First-principles data

Formula & Method & Remark & Cahill minimum lattice thermal conductivity at 300 K [W/m·K] & Cahill-Pohl lower limit to the thermal conductivity at high T [W/m·K] & Longitudinal elastic wave speed [km s⁻¹] & Shear sound velocity [km s⁻¹] \\
\hline
amorphous ZnO–Ga2O3–In2O3–Al2O3 (49.6 mol% ZnO, 22.6 mol% Ga2O3, 17.3 mol% In2O3, 10.5 mol% Al2O3) & r2SCAN+rVV10 & a learned potential made the glass & 0.96 & 1.1 & 5.22 & 2.63 \\
amorphous Hf64Zr24Mg12 oxide & r2SCAN+rVV10 & a learned potential made the glass & 0.98 & 1.1 & 5.11 & 2.68 \\
amorphous HfO2–TeO2 (32 mol% HfO2, 68 mol% TeO2) & r2SCAN+rVV10 & a learned potential made the glass & 0.61 & 0.64 & 3.31 & 1.93 \\
amorphous C54Si28N18 (2.683 g/cm3) & r2SCAN+rVV10 & a learned potential made the glass; the alloy has partly unmixed & 1.7 & 2.8 & 10.8 & 6.45 \\
amorphous C8H25Si67 (2.216 g/cm3) & r2SCAN+rVV10 & a learned potential made the glass; the alloy has partly unmixed & 1.2 & 1.5 & 7.52 & 4.28 \\
amorphous Al78La22 oxide & r2SCAN+rVV10 & a learned potential made the glass & 1.1 & 1.3 & 6.16 & 3.33 \\
amorphous C40Si60 (2.417 g/cm3) & r2SCAN+rVV10 & a learned potential made the glass & 1.3 & 1.8 & 8.70 & 5.52 \\
amorphous SiO2–B2O3–ZrO2 (67.1 mol% SiO2, 22 mol% B2O3, 11 mol% ZrO2) & r2SCAN+rVV10 & a learned potential made the glass & 0.89 & 0.99 & 4.82 & 2.86 \\
amorphous As29Se38Te33 & r2SCAN+rVV10 & a learned potential made the glass; its conductivities tend to be high & 0.24 & 0.24 & 2.10 & 1.09 \\
amorphous In2O3–HfO2 (85.2 mol% In2O3, 14.8 mol% HfO2) & r2SCAN+rVV10 & a learned potential made the glass & 0.88 & 0.98 & 4.97 & 2.44 \\
amorphous Ge21As19Sb22Se38 (at.%) & r2SCAN+rVV10 & a learned potential made the glass; its conductivities tend to be high & 0.32 & 0.32 & 2.59 & 1.43 \\
amorphous C (2.484 g/cm3) & r2SCAN+rVV10 & a learned potential made the glass & 1.8 & 3.9 & 13.1 & 7.56 \\